tetragonal Ca2FePbO6 (I4/m) by CHGNet 0.3.0 (machine-learned potential) (remark: not the ground state) → volume of the unit cell 258.4 Å³, number of formula units Z 2
Zr2SnPtS8 (C2/m) by rev-vdW-DF2 → cell volume V 534.2 Å³, number of formula units Z 2
monoclinic Ti3VSi3Ge (Pm) by PBEsol → volume of the unit cell 113.2 Å³, number of atoms in the cell 8, volume per atom 14.15 Å³
trigonal BaCaSc6Au8Ge8 (P3) by r2SCAN → volume of the unit cell 1457 Å³, number of atoms in the cell 72
BaSi3P2S4 (C2/c) by r²SCAN+rVV10 → conventional cell volume 907.2 Å³, number of formula units Z 4, volume per atom 22.68 Å³
trigonal RuPt2 (P-3m1) by LAK → unit-cell volume (Z = 1) 46.10 Å³
tetragonal Pt4Ni (I4/mmm) by EAM (force field) → cell volume V (10 atoms) 140.9 Å³
orthorhombic ZnScAlO4 (Imma) by r2SCAN → conventional cell volume (Z = 4) 297.7 Å³
Mg2Pr (I41/amd) by PET-OMat-S (machine-learned potential) → unit cell volume 330.3 Å³, number of atoms in the cell 12
CsScSe2 (R3m) by HSE06 → unit-cell volume (hexagonal axes) 351.7 Å³, number of atoms in the cell 12
cubic La2AgSn (Fm-3m) by r2SCAN → unit cell volume (Z = 4) 472.6 Å³
monoclinic CSi5 (C2/m) by GFN1-xTB (tight binding) → volume of the conventional unit cell 433.5 Å³, number of atoms in the cell 24
trigonal Cu2SrSe2 (P-3m1) by PBEsol → volume of the unit cell 101.9 Å³, number of formula units Z 1
RbCd(SO4)2 (P-3) by r2SCAN → cell volume V 183.8 Å³, number of formula units Z 1
tetragonal PtPd2In (P4/mmm) by PET-OMAD-S (machine-learned potential) → cell volume (4 atoms) 62.83 Å³
rhombohedral BaAl2HfO6 (R32) by PBEsol → unit cell volume (hexagonal axes, Z = 3) 324.0 Å³